With AM05, we obtain for rock-salt AgCl [Fm-3m] a cell volume (8 atoms) of 165.6 Å³.

With PET-OMat-S (machine-learned potential), we obtain for RuPt<sub>2</sub>Al<sub>3</sub> [P2/m] a cell volume (Z = 1) of 85.13 Å³.

Calculations on LiAgFeTe<sub>2</sub> [C2/m] with MACE-MPA-0 (machine-learned potential) (remark: not the ground state) yield a cell volume (Z = 2) of 264.9 Å³.

With PET-OMAD-S (machine-learned potential), we obtain for LaLi<sub>5</sub> [F-43m] a cell volume (Z = 4) of 577.9 Å³ and a volume per atom of 24.08 Å³.

With PBE+U, we obtain for Eu<sub>6</sub>Co<sub>6</sub>P<sub>17</sub> [I-43m] a cell volume of 1082 Å³, a number of formula units Z of 2 and a volume per atom of 18.65 Å³.

Calculations on SnSi7C8 [R3m] with r²SCAN yield a cell volume (hexagonal axes) of 528.1 Å³ and a number of formula units Z of 3.

Calculations on Zr<sub>2</sub>CrAg<sub>3</sub> [Cm] with GGA-PBE yield a cell volume (Z = 2) of 230.5 Å³.

Calculations on cubic hafnium oxide [Fm-3m] with PET-OMat-S (machine-learned potential) yield a cell volume (Z = 4) of 130.4 Å³.

With r2SCAN+D4, we obtain for Au<sub>2</sub>Ga<sub>2</sub>SSe<sub>3</sub> [P3m1] a cell volume (8 atoms) of 193.7 Å³.

Calculations on Pd<sub>2</sub>CoAu [P4/mmm] with r²SCAN yield a cell volume (4 atoms) of 59.03 Å³.

Calculations on TaFe4Cd [F-43m] with MACE-MPA-0 (machine-learned potential) yield a cell volume (24 atoms) of 326.7 Å³.

With r²SCAN, we obtain for tetragonal zirconia a cell volume (Z = 2) of 67.85 Å³.

With r²SCAN, we obtain for Ra<sub>2</sub>BeF<sub>6</sub> [Fm-3m] a cell volume of 534.2 Å³, a number of atoms in the cell of 36 and a volume per atom of 14.84 Å³.

Calculations on GaAl3As2P2 [P3m1] with HSE yield a cell volume of 173.5 Å³ and a number of formula units Z of 1.

With PET-OMat-S (machine-learned potential), we obtain for WHf2O6 [C2] a cell volume (18 atoms) of 405.1 Å³.

Calculations on lithium hexatitanate [C2/m] with HSE yield a cell volume (Z = 2) of 515.3 Å³ and a volume per atom of 12.27 Å³.